| Formula | Space group | System | Functional | Remark | Result |
|---|---|---|---|---|---|
| cubic CdS(100) contacted by NiB(010) | - | - | r²SCAN+rVV10 with HSE06 band edges | this method failed a lab check: a barrier's change between two metals on one substrate | n-type Schottky barrier 0.53 eV; p-type Schottky barrier 1.58 eV |
| ordered Mg$_{0.5}$Cd$_{0.5}$SnAs$_2$ | I$\bar{4}$ | indium at the cadmium position (In$_{Cd}$) | HSE06 | further charges may be stable | E(+1/0) - E$_{VBM}$ 0.84 eV; E$_{CBM}$ - E(+1/0) 0.00 eV |
| VTiGeC | P$\bar{3}$m1 | - | r2SCAN | - | interband ε$_2$ at 0.5 eV 51; interband ε$_2$ at 0.75 eV 43; interband ε$_2$ at 1 eV 39; interband ε$_2$ at 1.25 eV 26; interband ε$_2$ at 1.5 eV 24; interband ε$_2$ at 2 eV 17 |
| FeCr$_8$V$_2$ | C2/m | - | r2SCAN | - | free-carrier plasma frequency 2.31 eV; rms electron group velocity at E$_F$ 2.43 ×10⁵ m/s; ρ·λ 26.2 ×10⁻¹⁶ Ω m²; minimum plasma frequency 1.88 eV; maximum plasma frequency 2.76 eV; figure of merit ρλ along the optimal transport axis 17.2 ×10⁻¹⁶ Ω m² |
| K3Lu(PO4)2 (potassium lutetium double phosphate) | P-3, no. 147 | - | r2SCAN | - | electric field gradient (EFG) V$_{zz}$ at phosphorus nuclei -2.65 ×10²¹ V/m²; η of the EFG at P 0.21 |
| Fm-3m TbAs(100) on P4/nmm SnO(001) | - | - | r²SCAN+rVV10 with HSE06 band edges | this method failed a lab check: a barrier's change between two metals on one substrate; 4f levels left out | n-type Schottky barrier -0.08 eV; p-type Schottky barrier 0.32 eV |
| Ta2Si | I4/mcm | at 600 K | r2SCAN | - | median mean free path of heat carriers 50 nm; median group velocity of heat-carrying phonons 2.2 km/s; median phonon lifetime (heat-carrying modes) 27 ps |
| Ir(111)/N-terminated Ta$_2$N(0001) | - | - | r²SCAN+rVV10 | this method failed its lab check | W$_{sep}$ 2.48 J/m²; work of adhesion (capped at twice the metal surface energy) 2.48 J/m²; contact angle 98 degrees |
| CuMg$_2$La | Cmcm | - | r2SCAN | - | hyperbolic bandwidth 0.00 eV; average interband contribution to Im(ε) in the 800–2500 nm range 40 |
| Ni$_{0.875}$Cr$_{0.125}$O | Fm$\bar{3}$m | substitutionally disordered alloy | r²SCAN+U | - | E$_{mix}$ 29.3 meV atom⁻¹; ΔH$_{mix}$/[x(1 − x)] 0.536 eV per shared site; mass density 6.58 g/cc; relative volume deviation from Vegard's law -1.9 % |
| CH$_3$CeO$_7$S | P4$_1$ | - | HSE06 | - | computed E$_g$ 4.66 eV |
| NbZr$_4$Te$_4$ | I4/m | - | r2SCAN | - | enthalpy of formation -0.93 eV/atom |
| TiBaTe$_3$ | P3m1 | - | LAK | - | computed E$_g$ 0.44 eV |
| IrNaSe$_2$ | R3m | - | PBEsol0 | - | computed E$_g$ 2.27 eV |
| ordered GaP$_{0.75}$Sb$_{0.25}$ | Amm2 | with the lattice vectors of In$_4$P$_3$Sb | optPBE-vdW | - | wavenumber of the lowest-lying optical phonon at the Brillouin zone centre (negative if imaginary) 63.61 cm-1 |
| NaSiH | P21/m | - | MACE-MPA-0 (machine-learned potential) | - | wavenumber of the lowest-lying optical phonon at the Brillouin zone centre (negative if imaginary) 115.3 cm-1 |
| FrRb3I4 | No. 65 | - | r²SCAN shifted to the HSE06 gap + SOC | - | refractive index in the long-wavelength limit 1.71; high-frequency dielectric constant ε$_∞$ 2.91; n(589 nm) 1.75; long-wavelength birefringence 0.002; birefringence (λ = 589 nm) 0.002; Abbe value 26 |
| CoPtSbO6 | P42nm | - | r²SCAN+U | - | total magnetic moment per atom 0.00 μB/atom |
| Y2PtSi3 | P6/mmm | - | r2SCAN | - | electric field gradient (EFG) V$_{zz}$ at silicon nuclei -1.41 ×10²¹ V/m² |
| P$_2$Se$_3$ | P$\bar{3}$m1 | - | HSE06+D3(BJ) | - | effective mass of electrons 0.10 m0 |
| FeNi(100)/rhombohedral GeTe(11$\bar{2}$0) interface | - | - | r²SCAN+rVV10 | this method failed a lab check: work of separation | W$_{sep}$ 2.81 J/m² |
| AgCuF3 | P21/c | - | r²SCAN+U | - | electric field gradient (EFG) V$_{zz}$ at silver nuclei 7.24 ×10²¹ V/m²; η of the EFG at Ag 0.64; electric field gradient (EFG) V$_{zz}$ at copper nuclei -21.8 ×10²¹ V/m²; η of the EFG at Cu 0.59; unsigned quadrupole coupling constant (QCC) of Cu 116 MHz; highest Cu NQR frequency 61.3 MHz |
| Th2O2S | I4/mmm | - | r2SCAN | - | cell volume per atom 18.5 Å³ per atom |
| CsCl-type LaIn | - | - | optB88-vdW | - | C$_{44}$ 35.51 GPa; ν$_{VRH}$ 0.335; longitudinal sound velocity v$_l$ (polycrystalline) 3.369 km/s; v$_t$ (polycrystal) 1.680 km/s; Debye characteristic temperature from elastic data 178.6 K |
| KGa2SbSe2 | P-4m2 | - | HSE06 | - | computed direct gap E$_g$^dir 0.84 eV |
| Al$_4$Ag$_6$Sr | P$\bar{6}$m2 | - | r2SCAN | - | ⟨q$_{Bader}$⟩(Sr) 1.39 e; ⟨q$_{Bader}$⟩(Ag) -0.85 e; ⟨q$_{Bader}$⟩(Al) 0.93 e |
| ZrPu$_2$PaN$_4$ | P2/m | - | r2SCAN | - | DOS at the Fermi level (SOC included) 0.33 per eV per atom |
| Sc3TiZn4 | P4/mmm | - | r2SCAN | - | MFA critical temperature T$_c$ 128 K; total magnon bandwidth W$_{mag}$ 126 meV; max. magnon speed 40 km/s |
| pyrite-type RhTe$_2$ | - | - | r2SCAN | - | lightness (L*) 75; CIELAB a* (+ red, − green) 0.00; CIELAB b* (+ yellow, − blue) -1; chroma C* 1 |
| Ti$_3$Cr$_2$O$_8$ | C2/m | with the lattice vectors of Cu$_2$Ti$_3$O$_8$ | r2SCAN | - | mean density of states in a window of roughly ±0.4 eV centred on E$_F$ 0.199 states/eV per atom; spin polarisation near the Fermi level 61.69 %; maximum spin magnetic moment on a single atom 3.428 μ_B |
| Al$_2$InNAs$_2$ | P3m1 | - | optB88-vdW | doubtful: it includes the strain energy of another functional's geometry | enthalpy of formation -0.41 eV/atom |
| (10$\bar{1}$) Ca$_4$SiN$_4$ surface | P2$_1$/c | outermost layer Si, subsurface N, from the bulk band edges | r2SCAN | - | surface IP 3.97 eV |